Computed values

- CaHfCu2 (space group P4/mmm): DFT-r2SCAN V<sub>zz</sub> at the Ca nucleus -2.94 ×10²¹ V/m², calcium electric field gradient (EFG) asymmetry parameter 0.00, Ca quadrupolar coupling constant C<sub>Q</sub> (absolute value) 2.90 MHz, frequency of the uppermost Ca NQR line 0.622 MHz, V<sub>zz</sub> at the Hf nucleus 15.4 ×10²¹ V/m², hafnium electric field gradient (EFG) asymmetry parameter 0.00
- trigonal F<sub>6</sub>KPuSr (space group P-31c): DFT-r2SCAN net magnetization 0.56 μB per atom